LaVI5O16 (space group P21/c, #14) | RPBE | conventional cell volume (92 atoms) 1644 Å³
Al5PAs3Sb (space group R3m, #160) | GFN1-xTB (tight binding) | conventional cell volume (hexagonal axes) 667.6 Å³ | number of formula units Z 3 | volume per atom 22.25 Å³
CuAgCdGeS2Te2 (space group P1, #1) | SOGGA | conventional cell volume (Z = 1) 195.0 Å³ | volume per atom 24.38 Å³
Sc2HfS5 (space group Cmcm, #63) | r²SCAN | conventional cell volume (Z = 4) 757.1 Å³
CsPb2InO6 (space group C2/m, #12) | r²SCAN+rVV10 | conventional cell volume 406.2 Å³ | number of atoms in the cell 20
PtCuAl3 (space group I4mm, #107) | PET-OMat-S (machine-learned potential) | conventional cell volume 145.4 Å³ | number of formula units Z 2 | volume per atom 14.54 Å³
CsNaPb2Br6 (space group P4/mmm) | GGA-PBE | conventional cell volume (10 atoms) 432.7 Å³ | volume per atom 43.27 Å³
Nb3IrRu2 (space group P4/mmm, #123) | HSE06 | conventional cell volume (6 atoms) 94.12 Å³